DFT results

Formula & Symmetry & Functional & Unit-cell volume [Å³] & Number of formula units Z \\
\hline
HfRhGa & P-62m & AM05 & 145.0 & 3 \\